We ran r²SCAN on yttrium magnesium aluminum sulfide (Y₃MgAlS₇) in P6₃ and found that its constant-volume heat capacity at 50 K is 55 J/(mol K), its constant-volume heat capacity at 100 K is 146 J/(mol K), its constant-volume heat capacity at 200 K is 238 J/(mol K), its constant-volume heat capacity at 298 K is 268 J/(mol K), its constant-volume heat capacity at 600 K is 290 J/(mol K) and its constant-volume heat capacity at 1000 K is 296 J/(mol K).

We ran r2SCAN+rVV10 on rubidium calcium arsenide (RbCaAs) in P4/nmm and found that its constant-volume heat capacity at 50 K is 35.4 J/(mol K), its constant-volume heat capacity at 100 K is 57.0 J/(mol K), its constant-volume heat capacity at 200 K is 69.3 J/(mol K), its constant-volume heat capacity at 298 K is 72.3 J/(mol K), its constant-volume heat capacity at 600 K is 74.1 J/(mol K) and its constant-volume heat capacity at 1000 K is 74.7 J/(mol K).

When IrSbS₄ in C2/m is calculated with r2SCAN+rVV10, the constant-volume heat capacity at 50 K is 23.4 J/(mol K), the constant-volume heat capacity at 100 K is 64.2 J/(mol K), the constant-volume heat capacity at 200 K is 114.6 J/(mol K), the constant-volume heat capacity at 298 K is 132.0 J/(mol K), the constant-volume heat capacity at 600 K is 145.2 J/(mol K) and the constant-volume heat capacity at 1000 K is 148.2 J/(mol K).

When RuGd-1212 (Sr2GdCu2RuO8) in P4/mbm is calculated with r²SCAN, the constant-volume heat capacity at 50 K is 55 J/(mol K), the constant-volume heat capacity at 100 K is 140 J/(mol K), the constant-volume heat capacity at 200 K is 242 J/(mol K), the constant-volume heat capacity at 298 K is 288 J/(mol K), the constant-volume heat capacity at 600 K is 332 J/(mol K) and the constant-volume heat capacity at 1000 K is 343 J/(mol K).

We ran r²SCAN on half-Heusler yttrium platinum antimonide (YPtSb) and found that its constant-volume heat capacity at 50 K is 29.7 J/(mol K), its constant-volume heat capacity at 100 K is 55.8 J/(mol K), its constant-volume heat capacity at 200 K is 69.0 J/(mol K), its constant-volume heat capacity at 298 K is 72.3 J/(mol K), its constant-volume heat capacity at 600 K is 74.1 J/(mol K) and its constant-volume heat capacity at 1000 K is 74.7 J/(mol K).

When CoZnGeO₄ in P4₁22 is calculated with r2SCAN+U, the constant-volume heat capacity at 50 K is 14.0 J/(mol K), the constant-volume heat capacity at 100 K is 46.9 J/(mol K), the constant-volume heat capacity at 200 K is 100.8 J/(mol K), the constant-volume heat capacity at 298 K is 130.9 J/(mol K), the constant-volume heat capacity at 600 K is 161.0 J/(mol K) and the constant-volume heat capacity at 1000 K is 169.4 J/(mol K).

We ran r²SCAN on Y₃O₃S in R3̄ and found that its constant-volume heat capacity at 50 K is 20.3 J/(mol K), its constant-volume heat capacity at 100 K is 65.1 J/(mol K), its constant-volume heat capacity at 200 K is 121.8 J/(mol K), its constant-volume heat capacity at 298 K is 146.3 J/(mol K), its constant-volume heat capacity at 600 K is 166.6 J/(mol K) and its constant-volume heat capacity at 1000 K is 171.5 J/(mol K).

When BiTeSe in C2/m is calculated with r2SCAN+rVV10, the constant-volume heat capacity at 50 K is 42.3 J/(mol K), the constant-volume heat capacity at 100 K is 62.4 J/(mol K), the constant-volume heat capacity at 200 K is 71.1 J/(mol K), the constant-volume heat capacity at 298 K is 73.2 J/(mol K), the constant-volume heat capacity at 600 K is 74.4 J/(mol K) and the constant-volume heat capacity at 1000 K is 74.7 J/(mol K).

When silver scandium selenide (AgScSe₂) in P3̄m1 is calculated with r²SCAN, the constant-volume heat capacity at 50 K is 42.0 J/(mol K), the constant-volume heat capacity at 100 K is 73.6 J/(mol K), the constant-volume heat capacity at 200 K is 91.6 J/(mol K), the constant-volume heat capacity at 298 K is 96.0 J/(mol K), the constant-volume heat capacity at 600 K is 98.8 J/(mol K) and the constant-volume heat capacity at 1000 K is 99.6 J/(mol K).

When rhodium diarsenide (RhAs2) in P2₁/c is calculated with r²SCAN, the constant-volume heat capacity at 50 K is 12.3 J/(mol K), the constant-volume heat capacity at 100 K is 39.3 J/(mol K), the constant-volume heat capacity at 200 K is 62.4 J/(mol K), the constant-volume heat capacity at 298 K is 68.7 J/(mol K), the constant-volume heat capacity at 600 K is 73.2 J/(mol K) and the constant-volume heat capacity at 1000 K is 74.4 J/(mol K).

We ran r2SCAN+rVV10 on Ba2ZnAsN in P21/m and found that its constant-volume heat capacity at 50 K is 49.5 J/(mol K), its constant-volume heat capacity at 100 K is 85.5 J/(mol K), its constant-volume heat capacity at 200 K is 108.5 J/(mol K), its constant-volume heat capacity at 298 K is 116.0 J/(mol K), its constant-volume heat capacity at 600 K is 122.5 J/(mol K) and its constant-volume heat capacity at 1000 K is 124.0 J/(mol K).

When neodymium molybdenum oxide (Nd₂MoO₆) in I4₁/acd is calculated with r²SCAN, the constant-volume heat capacity at 50 K is 35.1 J/(mol K), the constant-volume heat capacity at 100 K is 81.9 J/(mol K), the constant-volume heat capacity at 200 K is 143.1 J/(mol K), the constant-volume heat capacity at 298 K is 173.7 J/(mol K), the constant-volume heat capacity at 600 K is 207.9 J/(mol K) and the constant-volume heat capacity at 1000 K is 217.8 J/(mol K).

When Mg₂GaO₅B in Pbam is calculated with r²SCAN, the constant-volume heat capacity at 50 K is 8.1 J/(mol K), the constant-volume heat capacity at 100 K is 40.5 J/(mol K), the constant-volume heat capacity at 200 K is 108.9 J/(mol K), the constant-volume heat capacity at 298 K is 148.5 J/(mol K), the constant-volume heat capacity at 600 K is 196.2 J/(mol K) and the constant-volume heat capacity at 1000 K is 213.3 J/(mol K).

When low-temperature tetragonal NiLa₂O₄ is calculated with r2SCAN+U, the constant-volume heat capacity at 50 K is 30.8 J/(mol K), the constant-volume heat capacity at 100 K is 75.6 J/(mol K), the constant-volume heat capacity at 200 K is 126.0 J/(mol K), the constant-volume heat capacity at 298 K is 147.7 J/(mol K), the constant-volume heat capacity at 600 K is 166.6 J/(mol K) and the constant-volume heat capacity at 1000 K is 171.5 J/(mol K).

When rubidium copper trichloride (RbCuCl3) in C2/c is calculated with r2SCAN+rVV10, the constant-volume heat capacity at 50 K is 52.0 J/(mol K), the constant-volume heat capacity at 100 K is 88.5 J/(mol K), the constant-volume heat capacity at 200 K is 112.5 J/(mol K), the constant-volume heat capacity at 298 K is 119.0 J/(mol K), the constant-volume heat capacity at 600 K is 123.0 J/(mol K) and the constant-volume heat capacity at 1000 K is 124.0 J/(mol K).

We ran r²SCAN on AgLaOSe in P4/nmm and found that its constant-volume heat capacity at 50 K is 38.0 J/(mol K), its constant-volume heat capacity at 100 K is 64.8 J/(mol K), its constant-volume heat capacity at 200 K is 85.2 J/(mol K), its constant-volume heat capacity at 298 K is 92.0 J/(mol K), its constant-volume heat capacity at 600 K is 97.6 J/(mol K) and its constant-volume heat capacity at 1000 K is 98.8 J/(mol K).

We ran r²SCAN on strontium calcium tin oxide (Sr₃CaSn₄O₁₂) in Pm and found that its constant-volume heat capacity at 50 K is 64 J/(mol K), its constant-volume heat capacity at 100 K is 184 J/(mol K), its constant-volume heat capacity at 200 K is 332 J/(mol K), its constant-volume heat capacity at 298 K is 400 J/(mol K), its constant-volume heat capacity at 600 K is 470 J/(mol K) and its constant-volume heat capacity at 1000 K is 488 J/(mol K).

When bismuth gallium oxide (BiGaO₃) in R3c is calculated with r²SCAN, the constant-volume heat capacity at 50 K is 21.0 J/(mol K), the constant-volume heat capacity at 100 K is 46.5 J/(mol K), the constant-volume heat capacity at 200 K is 83.5 J/(mol K), the constant-volume heat capacity at 298 K is 101.0 J/(mol K), the constant-volume heat capacity at 600 K is 118.0 J/(mol K) and the constant-volume heat capacity at 1000 K is 122.0 J/(mol K).

We ran r²SCAN on aluminium hydride (AlH3) in Pnnm and found that its constant-volume heat capacity at 50 K is 3.2 J/(mol K), its constant-volume heat capacity at 100 K is 11.2 J/(mol K), its constant-volume heat capacity at 200 K is 26.4 J/(mol K), its constant-volume heat capacity at 298 K is 39.2 J/(mol K), its constant-volume heat capacity at 600 K is 66.8 J/(mol K) and its constant-volume heat capacity at 1000 K is 83.6 J/(mol K). Measurements on AlH3 (R-3c) find a heat capacity of 40.2 J/(mol K) (single crystal, 298 K).

When Pr2Be2GeO7 in P-421m is calculated with r²SCAN, the constant-volume heat capacity at 50 K is 25 J/(mol K), the constant-volume heat capacity at 100 K is 77 J/(mol K), the constant-volume heat capacity at 200 K is 158 J/(mol K), the constant-volume heat capacity at 298 K is 209 J/(mol K), the constant-volume heat capacity at 600 K is 269 J/(mol K) and the constant-volume heat capacity at 1000 K is 287 J/(mol K).

We ran r²SCAN on thallous tetrafluoroborate (TlBF4) in Pnma and found that its constant-volume heat capacity at 50 K is 55.2 J/(mol K), its constant-volume heat capacity at 100 K is 72.6 J/(mol K), its constant-volume heat capacity at 200 K is 93.6 J/(mol K), its constant-volume heat capacity at 298 K is 109.8 J/(mol K), its constant-volume heat capacity at 600 K is 133.8 J/(mol K) and its constant-volume heat capacity at 1000 K is 142.8 J/(mol K).

We ran r2SCAN+U on Sr3TiV2O9 in C2 and found that its constant-volume heat capacity at 50 K is 46 J/(mol K), its constant-volume heat capacity at 100 K is 130 J/(mol K), its constant-volume heat capacity at 200 K is 242 J/(mol K), its constant-volume heat capacity at 298 K is 297 J/(mol K), its constant-volume heat capacity at 600 K is 351 J/(mol K) and its constant-volume heat capacity at 1000 K is 364 J/(mol K).

When rubidium holmium oxide (RbHoO₂) in R3̄m is calculated with r²SCAN, the constant-volume heat capacity at 50 K is 23.6 J/(mol K), the constant-volume heat capacity at 100 K is 48.0 J/(mol K), the constant-volume heat capacity at 200 K is 76.0 J/(mol K), the constant-volume heat capacity at 298 K is 86.8 J/(mol K), the constant-volume heat capacity at 600 K is 96.4 J/(mol K) and the constant-volume heat capacity at 1000 K is 98.4 J/(mol K).

When sodium hexachlorohafnate (Na2HfCl6) in R3̄ is calculated with r2SCAN+rVV10, the constant-volume heat capacity at 50 K is 72.0 J/(mol K), the constant-volume heat capacity at 100 K is 143.1 J/(mol K), the constant-volume heat capacity at 200 K is 196.2 J/(mol K), the constant-volume heat capacity at 298 K is 210.6 J/(mol K), the constant-volume heat capacity at 600 K is 220.5 J/(mol K) and the constant-volume heat capacity at 1000 K is 223.2 J/(mol K).

When barium titanium molybdenum oxide (Ba₃Ti₂MoO₉) in C2/m is calculated with r2SCAN+U, the constant-volume heat capacity at 50 K is 50 J/(mol K), the constant-volume heat capacity at 100 K is 136 J/(mol K), the constant-volume heat capacity at 200 K is 252 J/(mol K), the constant-volume heat capacity at 298 K is 304 J/(mol K), the constant-volume heat capacity at 600 K is 354 J/(mol K) and the constant-volume heat capacity at 1000 K is 366 J/(mol K).

When Sr3O2(SO4) in Cmc21 is calculated with r²SCAN, the constant-volume heat capacity at 50 K is 56 J/(mol K), the constant-volume heat capacity at 100 K is 104 J/(mol K), the constant-volume heat capacity at 200 K is 157 J/(mol K), the constant-volume heat capacity at 298 K is 187 J/(mol K), the constant-volume heat capacity at 600 K is 226 J/(mol K) and the constant-volume heat capacity at 1000 K is 240 J/(mol K).

We ran r²SCAN on zinc aluminum sulfide (Zn₂Al₂S₅) in P2₁ and found that its constant-volume heat capacity at 50 K is 43.2 J/(mol K), its constant-volume heat capacity at 100 K is 99.9 J/(mol K), its constant-volume heat capacity at 200 K is 166.5 J/(mol K), its constant-volume heat capacity at 298 K is 193.5 J/(mol K), its constant-volume heat capacity at 600 K is 216.0 J/(mol K) and its constant-volume heat capacity at 1000 K is 221.4 J/(mol K).

We ran r²SCAN on LaPS in Pnma and found that its constant-volume heat capacity at 50 K is 16.8 J/(mol K), its constant-volume heat capacity at 100 K is 41.1 J/(mol K), its constant-volume heat capacity at 200 K is 61.8 J/(mol K), its constant-volume heat capacity at 298 K is 68.4 J/(mol K), its constant-volume heat capacity at 600 K is 73.2 J/(mol K) and its constant-volume heat capacity at 1000 K is 74.1 J/(mol K).

When CuBa₂O₂Se in P4/mmm is calculated with r²SCAN, the constant-volume heat capacity at 50 K is 45.0 J/(mol K), the constant-volume heat capacity at 100 K is 89.4 J/(mol K), the constant-volume heat capacity at 200 K is 125.4 J/(mol K), the constant-volume heat capacity at 298 K is 137.4 J/(mol K), the constant-volume heat capacity at 600 K is 146.4 J/(mol K) and the constant-volume heat capacity at 1000 K is 148.2 J/(mol K).

We ran r²SCAN on zeta-Ti₄N₃ and found that its constant-volume heat capacity at 50 K is 6.3 J/(mol K), its constant-volume heat capacity at 100 K is 39.2 J/(mol K), its constant-volume heat capacity at 200 K is 98.0 J/(mol K), its constant-volume heat capacity at 298 K is 130.2 J/(mol K), its constant-volume heat capacity at 600 K is 161.0 J/(mol K) and its constant-volume heat capacity at 1000 K is 169.4 J/(mol K).

We ran r²SCAN on Zn₃TeS₂ in Cc and found that its constant-volume heat capacity at 50 K is 43.8 J/(mol K), its constant-volume heat capacity at 100 K is 89.4 J/(mol K), its constant-volume heat capacity at 200 K is 127.2 J/(mol K), its constant-volume heat capacity at 298 K is 138.6 J/(mol K), its constant-volume heat capacity at 600 K is 147.0 J/(mol K) and its constant-volume heat capacity at 1000 K is 148.8 J/(mol K).

When SnEuSbO₆ in P312 is calculated with r²SCAN, the constant-volume heat capacity at 50 K is 27.9 J/(mol K), the constant-volume heat capacity at 100 K is 69.3 J/(mol K), the constant-volume heat capacity at 200 K is 133.2 J/(mol K), the constant-volume heat capacity at 298 K is 170.1 J/(mol K), the constant-volume heat capacity at 600 K is 207.9 J/(mol K) and the constant-volume heat capacity at 1000 K is 217.8 J/(mol K).